[r²SCAN] NiZrWN4 in P-1: formation energy = -0.71 eV per atom